{"compound": "BC8 carbon", "method": "CHGNet 0.3.0 (machine-learned potential)", "volume of the unit cell (16 atoms) [Å³]": 89.36}
{"compound": "NiRhAu2", "space_group": "No. 99", "method": "r2SCAN", "unit cell volume [Å³]": 59.88, "number of formula units Z": 1}
{"compound": "rock salt yttrium monosulfide", "space_group": "No. 225", "method": "WC", "unit cell volume (8 atoms) [Å³]": 163.2}
{"compound": "Al2BAs3", "space_group": "No. 119", "method": "r2SCAN", "unit cell volume [Å³]": 236.5, "number of formula units Z": 2, "volume per atom [Å³]": 19.71}